Computed values

compound; space group; functional; remark; result
AgIr₂LiO₆; R3, #146; r2SCAN-L; -; density of states N(E) averaged over approximately E_F ± 0.4 eV 0.674 states/eV per atom
Ag₂SrSeTe; P3m1, #156; GGA-PBEsol; without LO-TO splitting; ω_max(Γ) 152 cm⁻¹